DFT results

With r2SCAN+rVV10, we obtain for Ti3Hg3O [Fd-3m] a magnetic moment per atom of 0.00 μ_B/atom.